Task: estimate the DFT (r2SCAN) result for triclinic AuCuF5 (No. 2) (at T = 300 K).
Answer: median speed (heat carriers along the best direction) 1.6 km/s and median lifetime (heat carriers along the best direction) 2.6 ps

Task: estimate the DFT (r2SCAN) result for BaMgTe2O7 (Ama2) (at 600 K).
Answer: median speed (heat carriers along the worst direction) 2.2 km/s and median lifetime (heat carriers along the worst direction) 14 ps

Q: What does DFT (r2SCAN) give for orthorhombic STi2 (No. 58) (at T = 300 K)?
A: The median speed (heat carriers along the best direction) is 2.8 km/s and the median lifetime (heat carriers along the best direction) is 9.1 ps.

Task: estimate the r2SCAN+U+rVV10 result for alpha-O4TeV (No. 14) (at T = 300 K).
Answer: median speed (heat carriers along the best direction) 2.5 km/s and median lifetime (heat carriers along the best direction) 13 ps

Q: What does r2SCAN+rVV10 give for SrAl2Te4 (I422) (at 600 K)?
A: The median speed (heat carriers along the worst direction) is 1.2 km/s and the median lifetime (heat carriers along the worst direction) is 5.6 ps.

Task: estimate the DFT (r2SCAN) result for RbCrSe2 (R3m) (at 600 K).
Answer: median speed (heat carriers along the best direction) 1.6 km/s and median lifetime (heat carriers along the best direction) 3.4 ps

Task: estimate the r2SCAN+rVV10 result for trigonal In2Mg2Te5 (No. 164) (at T = 300 K).
Answer: median speed (heat carriers along the worst direction) 1.0 km/s and median lifetime (heat carriers along the worst direction) 46 ps

Task: estimate the DFT (r2SCAN) result for monoclinic B3Ga2Li2O9Rb (No. 13) (at T = 300 K).
Answer: median speed (heat carriers along the worst direction) 1.4 km/s